Computed values

Ca2LaInS4 (calcium lanthanum indium sulfide) (space group No. 10) was studied in SCAN+rVV10, where its conventional cell volume equals 202.4 Å³ and its number of atoms in the cell equals 8.

Within GGA-PBE, K5PS4Cl2 (space group No. 38) is found to have a conventional cell volume (Z = 2) of 771.1 Å³ and a volume per atom of 32.13 Å³.

NiAs-type MgTe was studied in LDA, where its conventional cell volume equals 99.92 Å³ and its number of atoms in the cell equals 4.

ScCl3 (space group R-3) was studied in rVV10, where its conventional cell volume (hexagonal axes, Z = 6) equals 616.2 Å³ and its volume per atom equals 25.67 Å³.

Mn2VS4 (space group I4/mmm) was studied in r²SCAN+rVV10, where its conventional cell volume equals 240.2 Å³, its number of atoms in the cell equals 14 and its volume per atom equals 17.16 Å³.

Pd2Ti4Si3Ge (space group No. 38) was studied in GGA-PBEsol, where its conventional cell volume equals 294.2 Å³ and its number of formula units Z equals 2.

Within r²SCAN, CeNiSi (cerium nickel silicide) (space group No. 194) is found to have a conventional cell volume (Z = 2) of 111.4 Å³.

Within r²SCAN+rVV10, Ga4GeSb2Se (space group No. 121) is found to have a conventional cell volume of 416.3 Å³ and a number of formula units Z of 2.

KSrSb (potassium strontium antimonide) (space group No. 129) was studied in PET-OMAD-S+D3(BJ) (machine-learned potential), where its conventional cell volume (Z = 2) equals 238.4 Å³.

Zr3Ta2CuSn3 (space group P63/mcm) was studied in r²SCAN, where its conventional cell volume (Z = 2) equals 355.0 Å³ and its volume per atom equals 19.72 Å³.

Within r²SCAN, GaZnON (space group No. 26) is found to have a conventional cell volume (8 atoms) of 93.52 Å³.

Ni3GeS5 (space group No. 19) was studied in r²SCAN+rVV10, where its conventional cell volume equals 540.0 Å³ and its number of atoms in the cell equals 36.